LiSi (No. 156) | r2SCAN+D3(BJ) | cell volume V (4 atoms) 67.56 Å³
LiMnC2O6 (No. 148) | DFT-PBEsol | cell volume V (hexagonal axes, Z = 3) 274.1 Å³ | volume per atom 9.136 Å³